Computed values

formula  symmetry  case  theory  remark  formation energy [eV per atom]  measured
TiGeO4  I-4  -  optB88-vdW  doubtful: it includes the strain energy of another functional's geometry  -2.3  -
IrNi₃  Imm2, No. 44  -  SevenNet-0 (machine-learned potential)  -  0.0  -
Th(CO₃)₂  C2/c, No. 15  -  r2SCAN  -  -2.4  -
Sc2AsS  R-3m  -  r2SCAN  -  -1.9  -
CaEu₂TaO₆  P2₁/c, No. 14  -  r2SCAN  -  -3.4  -
C₁₂H₁₀BrCuN₆  P1̄, No. 2  -  r²SCAN+rVV10  -  0.0  -
Hf₂NbGe₆  C222, No. 21  -  r2SCAN  -  -0.4  -
Hg₃CdTe₄  P4̄3m, No. 215  -  r²SCAN+rVV10  -  -0.2  -
RbIrS₂  R3̄m, No. 166  -  r2SCAN  -  -0.8  -
MnRuSn4  I422  -  r2SCAN  -  -0.1  -
Ba6Ir2Au  P-31m  -  r2SCAN  -  -0.3  -
Eu₂Cu(SO₄)₂(OH)₄  P2₁/c, No. 14  -  r2SCAN  -  -1.8  -
Ni₂CuAuSn₈  P4/mmm, No. 123  superlattice, 1/1 stacking  optB88-vdW  doubtful: it includes the strain energy of another functional's geometry  0.0  -
β-Ta2H  C222  -  r2SCAN  -  -0.2  Ta2H (phase not stated): formation enthalpy -32.6 kJ/mol (single crystal, 298 K)
strontium cyanamide (SrCN₂)  Pnnm, No. 58  -  r2SCAN  -  -1.0  SrCN2 (phase not stated): formation enthalpy -72.5 kcal/mol (298 K)
Pt₂Te  Pnma, No. 62  -  r2SCAN  -  -0.1  -
CdZrSi₂O₇  C2, No. 5  -  PBEsol  -  -2.7  -
Hf₄Fe₃Ir  P4/mmm, No. 123  -  LDA  -  -0.6  -
Dy₃Zn₁₁  Immm, No. 71  -  r2SCAN  -  -0.4  -
CaPt₂In  P6₃/mmc, No. 194  -  mBEEF  doubtful: it includes the strain energy of another functional's geometry  -0.8  -
Hg4SSe2Te  Pmm2  -  LDA  -  -0.2  -
NbIr  Pmma, No. 51  -  HSE06  doubtful: it includes the strain energy of another functional's geometry  -0.6  -
ThMgHg  P6̄2m, No. 189  -  r2SCAN  -  -0.3  -
Cs₂PaSe₃  Cmcm, No. 63  -  r²SCAN+rVV10  -  -1.6  -